Calculated properties

PBEsol predicts that MgTl$_{2}$SiTe$_{4}$ (space group I$\bar{4}$2m) has a cell volume V of 481.8 Å³ and a number of atoms in the cell of 16.
PBEsol predicts that HfMoN$_{2}$O$_{2}$ (space group C2/m) has a cell volume V of 327.3 Å³ and a number of formula units Z of 4.
SevenNet-l3i5 (machine-learned potential) predicts that AgCuO$_{4}$ (space group Imma) (remark: doubtful: it relaxed to a cell whose proportions differ from the given one's by over 8%) has a cell volume V of 333.0 Å³ and a number of atoms in the cell of 24.
PBEsol gives Fe$_{3}$Tl$_{2}$B$_{2}$ (space group Cmmm) a cell volume V (Z = 2) of 177.5 Å³ and a volume per atom of 12.68 Å³.
PBEsol0 predicts that Ga7As4Sb3 (space group R3) has a cell volume V (hexagonal axes, 42 atoms) of 1026 Å³.
r²SCAN predicts that YSc2Mo4Ge2Si2 (space group Immm) has a cell volume V (22 atoms) of 388.5 Å³ and a volume per atom of 17.66 Å³.
SevenNet-l3i5 (machine-learned potential) predicts that Cd$_{2}$ZnF$_{6}$ (space group P$\bar{3}$m1) has a cell volume V of 115.8 Å³ and a number of atoms in the cell of 9.
LDA gives GaAl$_{4}$Sb$_{5}$ (space group I$\bar{4}$m2) a cell volume V of 572.3 Å³ and a number of formula units Z of 2.
LDA gives Li$_{2}$SeO$_{3}$ (space group Cc) a cell volume V of 258.8 Å³ and a number of formula units Z of 4.
r²SCAN predicts that Li$_{11}$O$_{4}$(PO$_{4}$) (space group P$\bar{4}$2m) has a cell volume V (20 atoms) of 174.4 Å³ and a volume per atom of 8.720 Å³.
r²SCAN gives Ca$_{4}$LaY$_{3}$Ir$_{4}$Zn$_{4}$ (space group C2) a cell volume V (32 atoms) of 745.6 Å³ and a volume per atom of 23.30 Å³.
PBEsol gives HgZn$_{3}$Te$_{3}$S (space group Cm) a cell volume V (16 atoms) of 433.5 Å³.
PET-OMat-S (machine-learned potential) predicts that CoCu$_{2}$ (space group Fm$\bar{3}$m) has a cell volume V (12 atoms) of 166.1 Å³ and a volume per atom of 13.84 Å³.
r²SCAN predicts that monoclinic RaY2Si3O10 (space group P21/m) has a cell volume V of 441.6 Å³ and a number of atoms in the cell of 32.
r²SCAN gives Al$_{3}$BN$_{4}$ (space group Imm2) a cell volume V of 150.4 Å³ and a number of atoms in the cell of 16.
r²SCAN gives tetragonal Hg4SSeTe2 (space group P-42m, tetragonal) a cell volume V (8 atoms) of 252.2 Å³.